Formula & Symmetry & Method & Remark & Result \\
\hline
SmThGe2 & Cmcm & r²SCAN & - & volume of the unit cell 422.9 Å³; number of atoms in the cell 16 \\
orthorhombic vanadyl phosphate (VO(PO4)) & Pnma & r²SCAN & - & volume of the unit cell 386.1 Å³; number of formula units Z 4 \\
orthorhombic yttrium lead sulfide Y4PbS2 & Cmcm & r²SCAN & - & volume of the unit cell 707.8 Å³; number of formula units Z 4 \\
TcIr3 & P63/mmc & r²SCAN & - & volume of the unit cell 113.0 Å³; number of formula units Z 2 \\
monoclinic C34H28N4 & C2/m & r²SCAN+rVV10 & - & volume of the unit cell 1269 Å³; number of atoms in the cell 132 \\
cubic calcium gadolinium selenide CaGd2Se4 & Fd-3m & r²SCAN & - & volume of the unit cell (56 atoms) 1758 Å³; volume per atom 31.39 Å³ \\
tetragonal vanadium copper arsenide VCuAs & P4/nmm & GGA-PBEsol & - & volume of the unit cell 83.16 Å³; number of atoms in the cell 6 \\
monoclinic BiSbSTe2 & Cm & PET-OMat-S+D3(BJ) (machine-learned potential) & - & volume of the unit cell (20 atoms) 595.4 Å³ \\
tetragonal cadmium metaborate (CdB2O4) & I4/m & HSE & - & volume of the unit cell (Z = 2) 148.3 Å³; volume per atom 10.59 Å³ \\
orthorhombic In2BN3 & Cmc2_1 & PET-MAD-S 1.6 (machine-learned potential) & - & volume of the unit cell 271.7 Å³; number of formula units Z 4 \\
Te2O2SeS & Pm & r²SCAN+D3(BJ) & - & volume of the unit cell 117.8 Å³; number of atoms in the cell 6 \\
tetragonal cesium gold hydride Cs2AuH5 & I4mm & PBEsol+D3 & - & volume of the unit cell 339.8 Å³; number of atoms in the cell 16 \\
monoclinic manganese ruthenium phosphide MnRuP2 & P2_1/m & PET-OMat-S (machine-learned potential) & - & volume of the unit cell 99.81 Å³; number of formula units Z 2 \\
tetragonal scandium thallium telluride ScTlTe2 & I4/mcm & PET-MAD-S 1.6 (machine-learned potential) & - & volume of the unit cell (16 atoms) 550.6 Å³; volume per atom 34.41 Å³ \\
orthorhombic titanium germanide Ti3Ge & Pmmn & r²SCAN & - & volume of the unit cell (8 atoms) 127.9 Å³; volume per atom 15.99 Å³ \\
YCo9Si4 & I4/mcm & r²SCAN & - & volume of the unit cell (56 atoms) 674.8 Å³ \\
tetragonal K2TeI4 & I4/mmm & PBEsol+D3 & - & volume of the unit cell (14 atoms) 583.3 Å³ \\
BaTi4O6 & P4/mmm & r²SCAN+U & - & volume of the unit cell (Z = 1) 134.2 Å³ \\
tetragonal Sc4BiSb3Te4 & I4mm & HSE & - & volume of the unit cell 654.0 Å³; number of atoms in the cell 24; volume per atom 27.25 Å³ \\
rhombohedral Y2Co15Al2 intermetallic & R-3m & r²SCAN & - & volume of the unit cell (hexagonal axes) 733.0 Å³; number of atoms in the cell 57 \\
rhombohedral Ru2GeO & R3m & WC & - & volume of the unit cell (hexagonal axes) 156.6 Å³; number of atoms in the cell 12 \\
hexagonal Zr5Ta intermetallic & P-62m & r²SCAN & - & volume of the unit cell 134.8 Å³; number of atoms in the cell 6 \\
triclinic Ba4SiGe3O12 & P1 & rigid-ion Morse (force field) & - & volume of the unit cell (20 atoms) 346.9 Å³; volume per atom 17.34 Å³ \\
monoclinic LuYO2(O2) & Cm & r²SCAN & - & volume of the unit cell 150.0 Å³; number of atoms in the cell 12 \\
monoclinic LaAg3Sn2 intermetallic & C2/m & r²SCAN & - & volume of the unit cell 556.3 Å³; number of atoms in the cell 24 \\
orthorhombic ordered YAs0.75Sb0.25 & Cmmm & PET-OMAD-S (machine-learned potential) & - & volume of the unit cell 398.9 Å³; number of atoms in the cell 16 \\
orthorhombic yttrium rhodium phosphide Y3Rh4P4 & Immm & r²SCAN & - & volume of the unit cell (Z = 2) 361.7 Å³; volume per atom 16.44 Å³ \\
cubic perovskite CsYbCl3 & Pm-3m & GGA-PBEsol & doubtful & volume of the unit cell 148.2 Å³; number of formula units Z 1; volume per atom 29.64 Å³ \\
cubic cobalt silicide Co3Si7 & Im-3m & r²SCAN & - & volume of the unit cell 494.8 Å³; number of formula units Z 4 \\
monoclinic bismuth nickel oxide Bi2NiO5 & P2_1/c & r²SCAN+U+rVV10 & - & volume of the unit cell 444.8 Å³; number of formula units Z 4 \\
MnCu3Fe6Al6 & C2 & GGA-PBEsol & - & volume of the unit cell 369.6 Å³; number of formula units Z 2 \\
monoclinic Bi3AsSe3 & P2_1/m & HSE & - & volume of the unit cell 434.2 Å³; number of formula units Z 2; volume per atom 31.02 Å³ \\